compound; space group; functional; result
1:2 ordered perovskite Ba3CaTa2O9; -; DFT-r2SCAN; "hole effective mass in the ab plane 2.2 m₀; hole eff. mass (c direction) 2.7 m₀"
C3H3Br2Cu2N3; P63mc; r2SCAN+rVV10; hole eff. mass (c direction) 3.0 m₀